First-principles data

RbSn2Br5 in I4/mcm was studied in r²SCAN+rVV10, where its occupied Br 4p band center relative to the valence band maximum equals -1.88 eV.
Within r²SCAN+rVV10, KLaS4 in P4/nbm, tetragonal is found to have an occupied S 3p band center relative to the valence band maximum of -2.96 eV.
K2AgNbS4 in Fddd, orthorhombic was studied in r²SCAN+rVV10, where its occupied S 3p band center relative to the valence band maximum equals -2.00 eV.
Within r²SCAN+rVV10, CsRbSiTeSe2 in C2/m is found to have an occupied Te 5s band center relative to the valence band maximum of -9.79 eV, a 5p-projected electron count per Te site in the occupied bands of 4.8, an occupied Te 5p band center relative to the valence band maximum of -1.00 eV, a 4p-projected electron count per Se site in the occupied bands of 4.8 and an occupied Se 4p band center relative to the valence band maximum of -2.10 eV.